Computed values

r2SCAN+rVV10 gives orthorhombic AgMg₂GaSe₄ in Pmn2₁ a cell volume V (16 atoms) of 405.3 Å³.

r2SCAN+rVV10 gives rhombohedral Tl₂BaSe₂ in R3̄m a conventional cell volume (hexagonal axes) of 499.8 Å³, a number of formula units Z of 3 and a volume per atom of 33.32 Å³.

r2SCAN gives orthorhombic ScNiSi in Pnma a cell volume V of 176.6 Å³ and a number of atoms in the cell of 12.

r2SCAN gives tetragonal NaAlSi₂N₄ in I4̄ a volume of the unit cell of 165.6 Å³, a number of atoms in the cell of 16 and a volume per atom of 10.35 Å³.

r2SCAN gives cubic Ba₂FeInO₆ in Fm3̄m (remark: not the ground state) a volume of the unit cell (Z = 4) of 525.6 Å³.

r2SCAN predicts that orthorhombic CaSTe₄ in Cmcm has a cell volume V (Z = 4) of 885.7 Å³.

LDA gives cubic zinc selenide a cell volume (Z = 4) of 174.5 Å³.

MS0 predicts that tetragonal mercury sulfide in P4₂/mnm has a volume of the unit cell of 218.9 Å³ and a number of formula units Z of 4.

r2SCAN predicts that monoclinic Hf₃ZrN₄Se₂ in Cm has a unit cell volume of 301.4 Å³, a number of atoms in the cell of 20 and a volume per atom of 15.07 Å³.

PET-OMat-S (machine-learned potential) gives monoclinic RuAgCu₂ in P2/m a unit cell volume of 55.71 Å³ and a number of atoms in the cell of 4.

r2SCAN gives orthorhombic CaTi₂N₃ in Immm a volume of the conventional unit cell (12 atoms) of 142.2 Å³ and a volume per atom of 11.85 Å³.

r2SCAN predicts that rhombohedral CaMgS₂ in R3̄m has a unit cell volume (hexagonal axes, Z = 3) of 243.0 Å³.

r2SCAN gives orthorhombic MnFe₂ in Cmcm a cell volume of 156.8 Å³, a number of formula units Z of 4 and a volume per atom of 13.07 Å³.

r2SCAN+rVV10 predicts that AsO2 in P21 has a unit-cell volume of 550.1 Å³ and a number of atoms in the cell of 36.

r2SCAN predicts that rhombohedral CaCu₄P₂ in R3̄m has a unit cell volume (hexagonal axes) of 309.9 Å³, a number of atoms in the cell of 21 and a volume per atom of 14.76 Å³.

PET-OMat-S (machine-learned potential) predicts that rhombohedral ordered Ge₀.₂₅Si₀.₇₅ in R3m has a unit cell volume (hexagonal axes) of 253.6 Å³, a number of atoms in the cell of 12 and a volume per atom of 21.13 Å³.

r2SCAN gives cubic SrCaAgAs in F4̄3m a cell volume V (16 atoms) of 417.3 Å³ and a volume per atom of 26.08 Å³.

r2SCAN gives KNa2Sb in Fm-3m a unit cell volume (16 atoms) of 459.2 Å³.

r2SCAN+U predicts that rhombohedral NaSr₃UO₆ in R3̄c has a cell volume (hexagonal axes) of 1053 Å³ and a number of atoms in the cell of 66.

r2SCAN gives tetragonal CaCu₂Al₂ in I4/mmm a unit-cell volume (10 atoms) of 177.0 Å³ and a volume per atom of 17.70 Å³.

PET-OMat-S (machine-learned potential) gives rhombohedral Sn₂SeTe in R3̄m a volume of the unit cell (hexagonal axes) of 362.2 Å³ and a number of formula units Z of 3.

r2SCAN+rVV10 gives orthorhombic Sn₈SiC in Imm2 a volume of the unit cell (Z = 2) of 580.3 Å³.

PBEsol gives Mg3InTe4 in Cmmm a unit cell volume (16 atoms) of 428.5 Å³.

PBE+D3(BJ) predicts that rhombohedral ordered GaTe₀.₅Se₀.₅ in R3m has a cell volume V (hexagonal axes, 12 atoms) of 326.6 Å³ and a volume per atom of 27.21 Å³.